First-principles data

Q: What does DFT-r2SCAN give for hexagonal Hf3Au4Ge2 [P-62m]?
A: The energy above the convex hull is 72 meV atom⁻¹, the crystal binding energy relative to isolated atoms is 4.99 eV per atom, the Fermi-level density of states is 0.26 per eV per atom, the band value of the electronic specific heat coefficient is 5.49 mJ/(mol K²), the D_calc is 14.86 g/cc and the formation energy per atom including spin-orbit coupling is -0.513 eV per atom.

Q: What does DFT-r2SCAN give for trigonal Ba3CdTe2O9 [P-3m1]?
A: The energy above the convex hull is 87 meV atom⁻¹, the crystal binding energy relative to isolated atoms is 4.54 eV per atom, the Fermi-level density of states is 0.013 per eV per atom, the band value of the electronic specific heat coefficient is 0.4 mJ/(mol K²), the D_calc is 6.74 g/cc and the formation energy per atom including spin-orbit coupling is -2.050 eV per atom.